{"formula": "V2MoSiO6", "sg": "P1", "xc": "HSE06", "sizes of the largest moments within atomic spheres (V) [μB]": 2.06, "sizes of the largest moments within atomic spheres (Mo) [μB]": 1.52}
{"formula": "Li5FeO4", "sg": "Pbca", "xc": "HSE06", "sizes of the largest moments within atomic spheres (Fe) [μB]": 3.75, "sizes of the largest moments within atomic spheres (O) [μB]": 0.20}
{"formula": "Cs2NaMoCl6 double perovskite", "sg": "Fm-3m", "xc": "HSE06", "sizes of the largest moments within atomic spheres (Mo) [μB]": 2.11}
{"formula": "RbMgCrCl6", "sg": "P312", "xc": "HSE06", "sizes of the largest moments within atomic spheres (Cr) [μB]": 2.77}